formula  symmetry  theory  result
GaP$_{0.5}$As$_{0.5}$/Ga$_{0.8125}$In$_{0.1875}$As on GaAs(001)  -  HSE06 + spin-orbit coupling  conduction band discontinuity ΔE$_c$ (positive if higher in Ga0.8125In0.1875As) -0.476 eV; valence band discontinuity ΔE$_v$ (positive if higher in GaP0.5As0.5) -0.224 eV; calculated band gap E$_g$ of GaP0.5As0.5 1.734 eV; calculated band gap E$_g$ of Ga0.8125In0.1875As 1.035 eV
CaWF6  R-3  r²SCAN+U shifted to the HSE06 gap  calculated absorption onset energy minus bandgap 0.15 eV; photon energy at which the direct absorption coefficient reaches 10 μm⁻¹ 6.38 eV; direct absorption coefficient at 589 nm 0.00 per μm; photovoltaic efficiency limit of a 0.5 μm film from direct optical transitions 1.4 %